ordered Mg0.5Cd0.5GeP2 (I-4) by DFT (r2SCAN) → rms displacement along one axis at 0 K (Mg) 0.060 Å, rms displacement along one axis at 0 K (Cd) 0.044 Å, rms displacement along one axis at 0 K (Ge) 0.041 Å, rms displacement along one axis at 0 K (P) 0.049 Å
Cs2Au2SnS4 (Fddd) by r2SCAN+rVV10 → bulk over shear modulus 2.22, longitudinal sound speed 2.36 km/s, transverse sound speed 1.25 km/s, mean sound speed 1.40 km/s, Debye temperature 135 K, minimum lattice thermal conductivity 0.28 W/(m K)
Sc5Co4Ni (P4/mmm), +1.6% uniaxial strain along [100] by HISS → calculated band gap 0.00 eV
HfAuAl (P63/mmc) by hybrid DFT (HSE06) → lowest optical phonon at the zone centre (negative if imaginary) -120.1 cm⁻¹